At the DFT (r2SCAN) level, ZrTiTe in Pnma shows an energy above the convex hull of 0.0 meV/atom, a cohesive energy Ec of 4.91 eV per atom, a N(EF) of 0.42 per eV per atom, a Sommerfeld parameter γ from the bare DOS at EF of 2.97 mJ/(mol K²), a ρ of 7.28 g/cc and a DFT+SOC formation energy of -0.687 eV per atom.

According to DFT (r2SCAN), Ta6Mo3Fe in P21/m has an energy above the convex hull of 60 meV/atom, a cohesive energy Ec of 7.02 eV per atom, a N(EF) of 0.64 per eV per atom, a Sommerfeld parameter γ from the bare DOS at EF of 15.1 mJ/(mol K²), a ρ of 14.39 g/cc and a DFT+SOC formation energy of -0.100 eV per atom.

According to DFT (r2SCAN), ScMg2Rh in I4/mmm has an energy above the convex hull of 50 meV/atom, a cohesive energy Ec of 3.71 eV per atom, a N(EF) of 0.37 per eV per atom, a Sommerfeld parameter γ from the bare DOS at EF of 3.52 mJ/(mol K²) and a ρ of 4.23 g/cc.

At the PBEsol+DMFT level, Pd3Si4 in C2/m (+3% biaxial strain in the (100) plane) shows a linear specific heat coefficient γ of 5.390 mJ/(mol K²).